First-principles data

Ca3Fe2O5I2 (space group I4/mmm)
functional: r2SCAN
net moment: 0.0 μB/atom

MgRhSb (space group #216)
functional: LDA
volume: 19 Å³/atom

SiTiN2 (space group P4/nmm)
functional: PBEsol
lowest optical phonon at the zone centre (negative if imaginary): -261.0 cm⁻¹

Lu2TaO4(AsO4) (space group I-4m2)
functional: HSE06
calculated least direct gap: 5.91 eV

CsCl-type LuHg
functional: PBEsol
density of states within about 0.2 eV of the Fermi level: 0.685 states/eV per atom
mean Fermi velocity: 5.274 10⁵ m/s
shear modulus (Hill average): 33.32 GPa
Young's modulus (Hill average): 88.00 GPa
elastic constant C11: 108.6 GPa
elastic constant C12: 68.39 GPa

Li₂Rh₄ZnGa (space group #123)
functional: r2SCAN
volume: 13 Å³/atom

ordered Sr₀.₅Ca₀.₅S (space group #166)
functional: r2SCAN
mean electron mass: 0.43 m_e

NaBe(CO3)(OH) (space group P21)
functional: r²SCAN+rVV10
density: 2.39 g/cm³
energy above competing phases: 36 meV/atom
cohesive energy: 5.25 eV/atom

PdPtNi2 (space group R-3m), on the lattice of FePtNi2
functional: PBE
calculated band gap: 0.0 eV

IrCoGeSi (space group P21), (100) surface, 18.8 Å film
functional: revPBE
remark: doubtful: it includes the strain energy of another functional's geometry
surface energy: 1.2 J/m2

SrAlGeH (space group #156), under biaxial strain of -1% in the (0001) plane
functional: PBE
volume: 20 Å³/atom

LiMgN (space group F-43m)
functional: LDA
volume: 10 Å³/atom